* cubic TaNiSi [F4̄3m, No. 216]: vdW-DF3-opt1 cell volume V 178.4 Å³, number of atoms in the cell 12
* tetragonal ThAgAsO [P4/nmm, No. 129]: DFT (r2SCAN) cell volume V 146.7 Å³, number of atoms in the cell 8
* ZrGe2 [P21/m]: DFT (PBEsol) cell volume V 106.6 Å³, number of formula units Z 2, volume per atom 17.77 Å³
* tetragonal NiCuIn₄ [P4/mmm, No. 123]: DFT (r2SCAN) cell volume V 120.4 Å³, number of atoms in the cell 6, volume per atom 20.07 Å³
* orthorhombic GaGeO(BO₃) [Pnma, No. 62]: DFT (r2SCAN) cell volume V 328.7 Å³, number of atoms in the cell 28
* hexagonal Fe₃Co [P6̄m2, No. 187]: DFT (r2SCAN) cell volume V 47.12 Å³, number of atoms in the cell 4
* MgPb2SnTe2S2 [P2/m]: r²SCAN+rVV10 cell volume V (Z = 1) 222.6 Å³, volume per atom 27.83 Å³
* hexagonal Li₃As [P6₃/mmc, No. 194]: DFT (PBEsol) cell volume V (Z = 2) 125.5 Å³, volume per atom 15.69 Å³
* hexagonal Cu₅In [P6̄2m, No. 189]: DFT (PBEsol) cell volume V (Z = 1) 77.06 Å³
* cubic HfTiF₆ [Fm3̄m, No. 225]: DFT (r2SCAN) cell volume V 553.0 Å³, number of formula units Z 4
* BaGa4Si3 [P4/mmm]: vdW-DF-C09 cell volume V (8 atoms) 164.0 Å³
* Zr3VSb2As2 [P-6m2]: DFT (PBEsol) cell volume V 328.5 Å³, number of formula units Z 2
* CsIn3 [I-4m2]: DFT (r2SCAN) cell volume V (24 atoms) 862.9 Å³, volume per atom 35.95 Å³
* orthorhombic La₅Al₂ [Ibam, No. 72]: DFT (r2SCAN) cell volume V 880.9 Å³, number of formula units Z 4
* hexagonal Li₃Si [P6₃/mmc, No. 194]: DFT (PBE) cell volume V (8 atoms) 132.8 Å³, volume per atom 16.60 Å³
* tetragonal HfSiSe [P4/nmm, No. 129]: PET-OMat-S (machine-learned potential) cell volume V 110.5 Å³, number of atoms in the cell 6, volume per atom 18.42 Å³
* Mg2NbO3 [P-3m1]: PET-OMat-S (machine-learned potential) cell volume V 60.39 Å³, number of formula units Z 1, volume per atom 10.07 Å³
* α-Zr: MACE-MPA-0 (machine-learned potential) cell volume V 46.94 Å³, number of atoms in the cell 2
* orthorhombic AlInTe₂ [I222, No. 23]: DFT (LDA) cell volume V 454.4 Å³, number of formula units Z 4, volume per atom 28.40 Å³
* zincblende ZnO: HISS cell volume V 93.54 Å³, number of formula units Z 4
* monoclinic CdBeSSe [Cm, No. 8]: PET-OMat-S (machine-learned potential) cell volume V 511.6 Å³, number of atoms in the cell 24
* tetragonal PbNbNO₂ [I4cm, No. 108]: DFT (PBEsol) cell volume V (Z = 4) 270.6 Å³
* monoclinic W₃Mo₂Ge₂Si₈ [C2/m, No. 12]: DFT (r2SCAN) cell volume V (30 atoms) 411.7 Å³
* monoclinic Ho₃ONSe₂ [C2/m, No. 12]: DFT (r2SCAN) cell volume V 568.4 Å³, number of formula units Z 4
* cubic Li₃NbTe₄ [P4̄3m, No. 215]: DFT (r2SCAN) cell volume V (8 atoms) 292.2 Å³
* orthorhombic Ba₂SnTiO₆ [Amm2, No. 38]: SevenNet-0 (machine-learned potential) cell volume V 283.3 Å³, number of formula units Z 2
* SrCa2TeO6 [R-3]: r²SCAN+D4 cell volume V (hexagonal axes, Z = 3) 425.1 Å³, volume per atom 14.17 Å³
* monoclinic Mn₂Ge₃O₈ [C2/m, No. 12]: r²SCAN+U+rVV10 cell volume V 276.4 Å³, number of formula units Z 2
* hexagonal NaCl [P6₃/mmc, No. 194]: DFT (LDA) cell volume V (Z = 2) 99.64 Å³, volume per atom 24.91 Å³
* orthorhombic Co₂Rh₂NiAg [Amm2, No. 38]: DFT (PBEsol) cell volume V (Z = 2) 151.6 Å³
* Mg2SiO4 [Fd-3m]: DFT (PBEsol) cell volume V (Z = 8) 527.4 Å³
* tetragonal Hf₂ZnIn [P4/mmm, No. 123]: DFT (r2SCAN) cell volume V (Z = 1) 78.40 Å³